First-principles data

Formula  Method  Remark  Result
monoclinic Ba2Bi2O5(10-1) with a cubic BaF2(111) overlayer  r²SCAN+rVV10 with HSE06 band edges  -  valence band offset ΔEv (positive if lower in Ba2Bi2O5) -3.80 eV; conduction band offset ΔEc (positive if lower in Ba2Bi2O5) 2.31 eV
orthorhombic AlGaN2(010) [wurtzite (10-10)] with an orthorhombic BaCO3(001) overlayer  r²SCAN+rVV10 with HSE06 band edges  -  valence band offset ΔEv (positive if lower in AlGaN2) -0.930 eV; conduction band offset ΔEc (positive if lower in AlGaN2) 0.946 eV
monoclinic As2S3(010) with a trigonal SnS2(0001) overlayer  r²SCAN+rVV10 with HSE06 band edges  -  valence band offset ΔEv (positive if lower in As2S3) -1.08 eV; conduction band offset ΔEc (positive if lower in As2S3) -1.50 eV
rhombohedral RbNdO2(0001) with a rhombohedral Ca2Pt3O8(0001) overlayer  r²SCAN+rVV10 with HSE06 band edges  4f levels left out  valence band offset ΔEv (positive if lower in RbNdO2) -1.43 eV; conduction band offset ΔEc (positive if lower in RbNdO2) -3.26 eV
rhombohedral Te4O9(0001) with a hexagonal MoS2(0001) overlayer  r²SCAN+rVV10 with HSE06 band edges  -  valence band offset ΔEv (positive if lower in Te4O9) 1.88 eV; conduction band offset ΔEc (positive if lower in Te4O9) -0.29 eV
Fdd2 Ba3P4(100) on P42/mnm TiO2(100), fit 2  r²SCAN+rVV10 with HSE06 band edges  -  valence band offset ΔEv (positive if lower in TiO2) 2.64 eV; conduction band offset ΔEc (positive if lower in TiO2) 0.334 eV
rhombohedral Al2O3(01-12) with a cubic KCl(100) overlayer  r²SCAN+rVV10 with HSE06 band edges  -  valence band offset ΔEv (positive if lower in Al2O3) -0.472 eV; conduction band offset ΔEc (positive if lower in Al2O3) -2.07 eV
cubic BaSnO3(110) with a cubic SrF2(110) overlayer, lattice match 2  r²SCAN+rVV10 with HSE06 band edges  -  valence band offset ΔEv (positive if lower in BaSnO3) -2.40 eV; conduction band offset ΔEc (positive if lower in BaSnO3) 4.09 eV
tetragonal AgGaS2(103) with a tetragonal AgGaSe2(103) overlayer  HSE  not checked against measurements  valence band offset ΔEv (positive if lower in AgGaS2) 0.47 eV; conduction band offset ΔEc (positive if lower in AgGaS2) -0.41 eV
rhombohedral SbI3(01-12) with a monoclinic Lu2WO6(001) overlayer  r²SCAN+rVV10 with HSE06 band edges  -  valence band offset ΔEv (positive if lower in SbI3) -2.76 eV; conduction band offset ΔEc (positive if lower in SbI3) -0.20 eV
tetragonal PbTiO3(100) with a half-Heusler VFeSb(110) overlayer  r²SCAN+rVV10 with HSE06 band edges  -  valence band offset ΔEv (positive if lower in PbTiO3) 1.71 eV; conduction band offset ΔEc (positive if lower in PbTiO3) 0.300 eV
tetragonal BaTiO3(100) with a tetragonal BaSrTi2O6(110) [perovskite (100)] overlayer  r²SCAN+rVV10 with HSE06 band edges  -  valence band offset ΔEv (positive if lower in BaTiO3) -0.09 eV; conduction band offset ΔEc (positive if lower in BaTiO3) -0.07 eV
Fd-3m La2Zr2O7(110) on Pm-3m SrTiO3(110)  r²SCAN+rVV10 with HSE06 band edges  -  valence band offset ΔEv (positive if lower in SrTiO3) -0.0957 eV; conduction band offset ΔEc (positive if lower in SrTiO3) 2.12 eV
orthorhombic PbZrO3(001) with a tetragonal AgAlS2(101) overlayer  r²SCAN+rVV10 with HSE06 band edges  -  valence band offset ΔEv (positive if lower in PbZrO3) 1.07 eV; conduction band offset ΔEc (positive if lower in PbZrO3) 0.732 eV
P43212 ZnP2(001) on Fm-3m Rb2SnCl6(111), fit 2  r²SCAN+rVV10 with HSE06 band edges  -  valence band offset ΔEv (positive if lower in Rb2SnCl6) 2.96 eV; conduction band offset ΔEc (positive if lower in Rb2SnCl6) 1.31 eV
Pnma MoO3(100) on Fm-3m RbI(110)  r²SCAN+rVV10 with HSE06 band edges  -  valence band offset ΔEv (positive if lower in RbI) -2.67 eV; conduction band offset ΔEc (positive if lower in RbI) -4.07 eV